We ran HSE06 on Lu3AlO6 (R-3) and found that its volume is 12.4 Å³/atom.